First-principles data

| compound | symmetry | case | theory | remark | result |
|---|---|---|---|---|---|
| Hf6 Pd1 Se2 | P-62m | - | r²SCAN | - | colour CIELAB (L*) 80; colour CIELAB (a*) -2; colour CIELAB (b*) 6; colour CIELAB (C*) 6 |
| KLiGeO3 | Cmcm | - | r²SCAN | - | electron density of states mass 0.50 m_e; effective density of conduction states at 300 K 9e+18 per cm³; distance to the next conduction band 1.74 eV; hole mass 2.8 m_e; hole density of states mass 7.4 m_e; effective density of valence states at 300 K 5e+20 per cm³ |
| Ac4 Li1 O12 Ti3 | P-1 | - | r2SCAN+U | - | energy above hull 0.0 meV/atom; density 8.14 g/cm³; formation energy with spin-orbit coupling -3.555 eV/atom |
| B6 Mn5 | Cmmm | (131) surface plane | r²SCAN | - | surface energy 2.28 J/m² |
| Si | - | defect pair of a substitutional platinum impurity and a monovacancy | HSE | - | net spin moment (charge -2) 0 μB |
| wurtzite GaP | P63mc | gallium monovacancy | r2SCAN with HSE06 band edges | further charges may be stable | emission width at 300 K (electron capture at charge +1) 0.34 eV |
| Ag2HgSnS2Te2 | C2 | - | HSE | - | theoretical widest gap near the Fermi level 0.617 eV; theoretical gap between filled and empty levels 0.617 eV |
| Ir1 Ta8 | I4/mmm | neutral tantalum monovacancy (8-fold site), supercell of 27 atoms | r²SCAN | - | mean outward shift of the defect site's first shell of neighbours -0.093 Å; largest shift of a host atom 0.166 Å |
| As2 Cr1 Fr2 | Ibam | - | r2SCAN+rVV10 | - | field gradient Vzz (Fr) -13.4 ×10²¹ V/m²; field gradient's asymmetry (Fr) 0.09; field gradient Vzz (Cr) -3.63 ×10²¹ V/m²; field gradient's asymmetry (Cr) 0.09; quadrupole coupling size (Cr) 13.2 MHz; highest NQR line (Cr) 6.59 MHz |
| Cl2 Tl1 | I41/a | p-type carriers | r2SCAN + SOC | The holes are so heavy that they may hop rather than move in bands, which the calculation assumes | Seebeck coefficient at 900 K (doping 1e+18 per cm³) 817 μV/K; Seebeck coefficient at 900 K (doping 1e+19 per cm³) 619 μV/K; Seebeck coefficient at 900 K (doping 1e+20 per cm³) 420 μV/K; Seebeck coefficient at 900 K (doping 1e+21 per cm³) 223 μV/K |
| Rb2 S2 Se2 U1 | Immm | - | r2SCAN+rVV10 | - | field gradient Vzz (Rb) 2.19 ×10²¹ V/m²; field gradient's asymmetry (Rb) 0.49; quadrupole coupling size (Rb) 7.08 MHz; highest NQR line (Rb) 3.68 MHz; field gradient Vzz (Se) -9.08 ×10²¹ V/m²; field gradient's asymmetry (Se) 0.38 |
| Al1 N1 | - | defect pair of aluminum-site boron and aluminum-site beryllium | HSE | the host may rearrange around B_Al–Be_Al(+1) | binding energy (positive if they attract) (B_Al(+1) + Be_Al(0) → B_Al–Be_Al(+1)) 0.22 eV |
| C5H10F6N2O4Se2 | P21/c | - | HSE06+D3(BJ) | - | theoretical smallest direct gap 5.492 eV |
| Ba2 P3 Pd3 | Immm | - | r²SCAN | - | states at the Fermi level per eV per atom of its element (Ba 5d) 0.20; states at the Fermi level per eV per atom of its element (Pd 4d) 0.25; states at the Fermi level per eV per atom of its element (P 3p) 0.37 |
| cubic HfP2O7 | Pa-3 | free carriers (electrons) | HSE06 + SOC | - | Seebeck coefficient at 300 K (doping 1e+18 per cm³) -576 μV/K; Seebeck coefficient at 300 K (doping 1e+19 per cm³) -380 μV/K; Seebeck coefficient at 300 K (doping 1e+20 per cm³) -197 μV/K; Seebeck coefficient at 300 K (doping 1e+21 per cm³) -61 μV/K |
| Ca1 Hf1 O8 P2 | Pnma | - | r2SCAN + SOC | - | r2SCAN gap with the coupling 5.81 eV |